When Ru-99 Mossbauer data on B1 Ge2 La1 Ru2 in P4/mmm is calculated with r2SCAN meta-GGA, the Ru IS vs. Ru metal is -0.43 mm/s, the quadrupole coupling eQV_zz at the Ru site is 0.36 mm/s, the Vzz at the Ru nucleus is 4.70 ×10²¹ V/m² and the (Vxx − Vyy)/Vzz at the Ru site is 0.17.
We ran r2SCAN meta-GGA on Ru-99 Mossbauer data on 6H-perovskite Ba3GdRu2O9 and found that its Ru IS vs. Ru metal is -0.07 mm/s, its quadrupole coupling eQV_zz at the Ru site is -0.75 mm/s, its Vzz at the Ru nucleus is -9.73 ×10²¹ V/m² and its (Vxx − Vyy)/Vzz at the Ru site is 0.06.
When Ru-99 Mossbauer data on intermetallic MgNbRuRh in F-43m is calculated with r2SCAN meta-GGA, the Ru IS vs. Ru metal is -0.20 mm/s and the quadrupole coupling eQV_zz at the Ru site is 0.00 mm/s.
We ran r2SCAN meta-GGA on Ru-99 Mossbauer data on intermetallic Ca3Ru4Ga4 in I-43m and found that its Ru IS vs. Ru metal is -0.20 mm/s, its quadrupole coupling eQV_zz at the Ru site is -0.52 mm/s, its Vzz at the Ru nucleus is -6.77 ×10²¹ V/m² and its (Vxx − Vyy)/Vzz at the Ru site is 0.00.